| formula | symmetry | system | method | remark | result | measured |
|---|---|---|---|---|---|---|
| Zn2SrLi2Si2 | #166 | - | DFT-r2SCAN | - | mass density 3.70 g cm⁻³; energy relative to competing phases 124 meV/atom; energy of cohesion 2.76 eV per atom; density of states at the Fermi level 0.13 per eV per atom | - |
| Al2Ag6Y | #123 | - | DFT-r2SCAN | - | atomic volume 18.8 Å³ per atom | - |
| AlMgF6 | #225 | - | DFT-r2SCAN | - | volume magnetization μ_0M 0.11 T; spin polarization at the Fermi level -100 % | - |
| murdochite-type Ni6MnO8 | Fm-3m | (100) surface, ending in O over Ni4O2, from the bulk band edges | r2SCAN+U | - | surface ionization potential 5.81 eV | - |
| magnesium germanium phosphide | #115 | - | SCAN | - | computed band-gap energy 0.54 eV | MgGeP2 (sphalerite, F-43m): band gap = 2.0 eV |
| SnHfY | #129 | - | DFT-r2SCAN | - | G-modulus 42 GPa | - |
| TiAlY3S7 | #173 | - | DFT-r2SCAN | - | average vibrational frequency of the yttrium atoms 130 cm⁻¹; average vibrational frequency of the aluminum atoms 339 cm⁻¹; average vibrational frequency of the titanium atoms 218 cm⁻¹; average vibrational frequency of the sulfur atoms 243 cm⁻¹ | - |
| monoclinic HfO2 | P21/c | Lu on Hf's site next to Mg on Hf's site | PBE0 | the host may rearrange around Lu_Hf–Mg_Hf(+1); the host may rearrange around Mg_Hf(+1) | E_b ((Lu_Hf–Mg_Hf)[+] from Lu_Hf[0] + Mg_Hf[+], isolated defects minus complex) 0.58 eV | - |
| Zr2Ru3PdSi3 | Amm2 | - | DFT-HSE06 | - | mean density of states in a window of roughly ±0.4 eV centred on E_F 0.419 states/eV per atom | - |
| chalcopyrite silver indium sulfide | - | - | HISS | - | lowest zone-center optical phonon frequency (negative if imaginary) 42.30 cm⁻¹ | - |
| MgB12C2 | Imma | - | r2SCAN shifted to the HSE06 gap | - | energy at which direct absorption first reaches 1 per micrometre 3.29 eV; computed E_onset − E_g 0.35 eV; energy at which direct absorption first reaches 10 per micrometre 4.16 eV; direct optical absorption coefficient α at λ = 589 nm 0.00 per μm; ideal solar cell efficiency for a 0.5 μm thick absorber with direct absorption only 2.3 % | - |
| Ti6RhGa5 | Immm | - | DFT-r2SCAN | - | G-modulus 65.1 GPa; Young's modulus E 168 GPa; Poisson's ratio 0.29; mass density 6.65 g cm⁻³; bulk modulus 132 GPa; A_U 0.96 | - |